Computed values

orthorhombic GaPtPr (space group Pnma, No. 62) by r²SCAN → unscreened plasma frequency 3.43 eV, rms band velocity at the Fermi level 4.15 ×10⁵ m/s, resistivity–mean free path product (ρλ) 18.8 ×10⁻¹⁶ Ω m², smallest intraband plasma frequency 2.82 eV, maximum Drude plasma frequency 3.85 eV, product of resistivity and electron mean free path along the most favourable axis 15.2 ×10⁻¹⁶ Ω m²
monoclinic Pd3Ca2Sr2 (space group C2/m, No. 12) by r²SCAN → unscreened plasma frequency 3.38 eV, rms band velocity at the Fermi level 5.57 ×10⁵ m/s, resistivity–mean free path product (ρλ) 25.1 ×10⁻¹⁶ Ω m², smallest intraband plasma frequency 2.74 eV, maximum Drude plasma frequency 4.15 eV, product of resistivity and electron mean free path along the most favourable axis 16.9 ×10⁻¹⁶ Ω m²
monoclinic Zn2RhY8 (space group C2/m, No. 12) by r²SCAN → unscreened plasma frequency 1.98 eV, rms band velocity at the Fermi level 2.65 ×10⁵ m/s, resistivity–mean free path product (ρλ) 35.1 ×10⁻¹⁶ Ω m², smallest intraband plasma frequency 1.76 eV, maximum Drude plasma frequency 2.25 eV, product of resistivity and electron mean free path along the most favourable axis 28.4 ×10⁻¹⁶ Ω m²
monoclinic Pd6Mg5Ca (space group P2/m, No. 10) by r²SCAN → unscreened plasma frequency 5.88 eV, rms band velocity at the Fermi level 8.10 ×10⁵ m/s, resistivity–mean free path product (ρλ) 12.6 ×10⁻¹⁶ Ω m², smallest intraband plasma frequency 5.18 eV, maximum Drude plasma frequency 6.62 eV, product of resistivity and electron mean free path along the most favourable axis 10.1 ×10⁻¹⁶ Ω m²
Y2VCoSi2C (space group Cm) by r²SCAN → unscreened plasma frequency 1.63 eV, rms band velocity at the Fermi level 1.93 ×10⁵ m/s, resistivity–mean free path product (ρλ) 38.7 ×10⁻¹⁶ Ω m², smallest intraband plasma frequency 1.01 eV, maximum Drude plasma frequency 2.01 eV, product of resistivity and electron mean free path along the most favourable axis 26.7 ×10⁻¹⁶ Ω m²
monoclinic TlPtFr (space group C2/m, No. 12) by r²SCAN → unscreened plasma frequency 2.39 eV, rms band velocity at the Fermi level 4.02 ×10⁵ m/s, resistivity–mean free path product (ρλ) 37.2 ×10⁻¹⁶ Ω m², smallest intraband plasma frequency 1.95 eV, maximum Drude plasma frequency 2.84 eV, product of resistivity and electron mean free path along the most favourable axis 27.2 ×10⁻¹⁶ Ω m²
rhombohedral ZnY2Se (space group R-3m, No. 166) by r²SCAN → unscreened plasma frequency 3.44 eV, rms band velocity at the Fermi level 4.69 ×10⁵ m/s, resistivity–mean free path product (ρλ) 20.6 ×10⁻¹⁶ Ω m², smallest intraband plasma frequency 2.52 eV, maximum Drude plasma frequency 3.82 eV, product of resistivity and electron mean free path along the most favourable axis 16.9 ×10⁻¹⁶ Ω m²
tetragonal Al4RuSc2Ge2 (space group I4/mmm, No. 139) by r²SCAN → unscreened plasma frequency 3.56 eV, rms band velocity at the Fermi level 4.60 ×10⁵ m/s, resistivity–mean free path product (ρλ) 18.6 ×10⁻¹⁶ Ω m², smallest intraband plasma frequency 3.17 eV, maximum Drude plasma frequency 3.74 eV, product of resistivity and electron mean free path along the most favourable axis 17.0 ×10⁻¹⁶ Ω m²
hexagonal Ag4AcBa (space group P6/mmm, No. 191) by r²SCAN → unscreened plasma frequency 3.87 eV, rms band velocity at the Fermi level 5.13 ×10⁵ m/s, resistivity–mean free path product (ρλ) 19.2 ×10⁻¹⁶ Ω m², smallest intraband plasma frequency 2.40 eV, maximum Drude plasma frequency 4.42 eV, product of resistivity and electron mean free path along the most favourable axis 15.5 ×10⁻¹⁶ Ω m²
rhombohedral InSbTe2 (space group R3m, No. 160) by r²SCAN+rVV10 → unscreened plasma frequency 0.85 eV, rms band velocity at the Fermi level 4.37 ×10⁵ m/s, resistivity–mean free path product (ρλ) 326 ×10⁻¹⁶ Ω m², smallest intraband plasma frequency 0.84 eV, maximum Drude plasma frequency 0.86 eV, product of resistivity and electron mean free path along the most favourable axis 277 ×10⁻¹⁶ Ω m²
hexagonal Sn3Ca5 (space group P63/mcm, No. 193) by r²SCAN → unscreened plasma frequency 1.82 eV, rms band velocity at the Fermi level 2.24 ×10⁵ m/s, resistivity–mean free path product (ρλ) 35.1 ×10⁻¹⁶ Ω m², smallest intraband plasma frequency 1.28 eV, maximum Drude plasma frequency 2.58 eV, product of resistivity and electron mean free path along the most favourable axis 18.4 ×10⁻¹⁶ Ω m²
monoclinic SnPd8Mn2 (space group C2/m, No. 12) by r²SCAN → unscreened plasma frequency 3.67 eV, rms band velocity at the Fermi level 4.85 ×10⁵ m/s, resistivity–mean free path product (ρλ) 19.3 ×10⁻¹⁶ Ω m², smallest intraband plasma frequency 3.30 eV, maximum Drude plasma frequency 4.31 eV, product of resistivity and electron mean free path along the most favourable axis 15.3 ×10⁻¹⁶ Ω m²
tetragonal Pb8Te (space group I4/mmm, No. 139) by r²SCAN → unscreened plasma frequency 6.13 eV, rms band velocity at the Fermi level 9.59 ×10⁵ m/s, resistivity–mean free path product (ρλ) 13.5 ×10⁻¹⁶ Ω m², smallest intraband plasma frequency 6.07 eV, maximum Drude plasma frequency 6.25 eV, product of resistivity and electron mean free path along the most favourable axis 12.6 ×10⁻¹⁶ Ω m²
orthorhombic Al3La3Si2 (space group Cmcm, No. 63) by r²SCAN → unscreened plasma frequency 2.51 eV, rms band velocity at the Fermi level 3.08 ×10⁵ m/s, resistivity–mean free path product (ρλ) 26.7 ×10⁻¹⁶ Ω m², smallest intraband plasma frequency 2.40 eV, maximum Drude plasma frequency 2.59 eV, product of resistivity and electron mean free path along the most favourable axis 25.1 ×10⁻¹⁶ Ω m²
Na2FePdO4 (space group P2/m) by r²SCAN+U → unscreened plasma frequency 0.41 eV, rms band velocity at the Fermi level 1.37 ×10⁵ m/s, resistivity–mean free path product (ρλ) 444 ×10⁻¹⁶ Ω m², smallest intraband plasma frequency 0.22 eV, maximum Drude plasma frequency 0.49 eV, product of resistivity and electron mean free path along the most favourable axis 328 ×10⁻¹⁶ Ω m²
orthorhombic Mo8W3V (space group Immm, No. 71) by r²SCAN → unscreened plasma frequency 7.25 eV, rms band velocity at the Fermi level 8.12 ×10⁵ m/s, resistivity–mean free path product (ρλ) 8.00 ×10⁻¹⁶ Ω m², smallest intraband plasma frequency 7.21 eV, maximum Drude plasma frequency 7.31 eV, product of resistivity and electron mean free path along the most favourable axis 7.73 ×10⁻¹⁶ Ω m²
orthorhombic NbTa14Hf (space group Cmmm, No. 65) by r²SCAN → unscreened plasma frequency 6.35 eV, rms band velocity at the Fermi level 4.74 ×10⁵ m/s, resistivity–mean free path product (ρλ) 6.27 ×10⁻¹⁶ Ω m², smallest intraband plasma frequency 5.77 eV, maximum Drude plasma frequency 7.31 eV, product of resistivity and electron mean free path along the most favourable axis 4.76 ×10⁻¹⁶ Ω m²
monoclinic Pt2ScY (space group P21/m, No. 11) by r²SCAN → unscreened plasma frequency 4.33 eV, rms band velocity at the Fermi level 5.14 ×10⁵ m/s, resistivity–mean free path product (ρλ) 13.9 ×10⁻¹⁶ Ω m², smallest intraband plasma frequency 3.71 eV, maximum Drude plasma frequency 5.07 eV, product of resistivity and electron mean free path along the most favourable axis 10.7 ×10⁻¹⁶ Ω m²
cubic Cr3Nb3C (space group Fd-3m, No. 227) by r²SCAN → unscreened plasma frequency 1.11 eV, rms band velocity at the Fermi level 2.11 ×10⁵ m/s, resistivity–mean free path product (ρλ) 94.6 ×10⁻¹⁶ Ω m²
Ag8Au2Ga (space group C2/m) by r²SCAN → unscreened plasma frequency 7.11 eV, rms band velocity at the Fermi level 11.1 ×10⁵ m/s, resistivity–mean free path product (ρλ) 11.3 ×10⁻¹⁶ Ω m², smallest intraband plasma frequency 6.76 eV, maximum Drude plasma frequency 7.31 eV, product of resistivity and electron mean free path along the most favourable axis 10.7 ×10⁻¹⁶ Ω m²
orthorhombic Ag5La6Sb (space group Immm, No. 71) by r²SCAN → unscreened plasma frequency 2.55 eV, rms band velocity at the Fermi level 2.75 ×10⁵ m/s, resistivity–mean free path product (ρλ) 23.3 ×10⁻¹⁶ Ω m², smallest intraband plasma frequency 2.38 eV, maximum Drude plasma frequency 2.83 eV, product of resistivity and electron mean free path along the most favourable axis 19.2 ×10⁻¹⁶ Ω m²
UNi2In (space group Fm-3m) by r²SCAN → unscreened plasma frequency 3.02 eV, rms band velocity at the Fermi level 2.28 ×10⁵ m/s, resistivity–mean free path product (ρλ) 14.1 ×10⁻¹⁶ Ω m²
orthorhombic SnLa6Ge2 (space group Immm, No. 71) by r²SCAN → unscreened plasma frequency 1.48 eV, rms band velocity at the Fermi level 1.92 ×10⁵ m/s, resistivity–mean free path product (ρλ) 47.4 ×10⁻¹⁶ Ω m², smallest intraband plasma frequency 1.25 eV, maximum Drude plasma frequency 1.71 eV, product of resistivity and electron mean free path along the most favourable axis 38.3 ×10⁻¹⁶ Ω m²
orthorhombic GaAu2Mg3 (space group Immm, No. 71) by r²SCAN → unscreened plasma frequency 6.93 eV, rms band velocity at the Fermi level 10.8 ×10⁵ m/s, resistivity–mean free path product (ρλ) 11.6 ×10⁻¹⁶ Ω m², smallest intraband plasma frequency 4.56 eV, maximum Drude plasma frequency 8.01 eV, product of resistivity and electron mean free path along the most favourable axis 8.88 ×10⁻¹⁶ Ω m²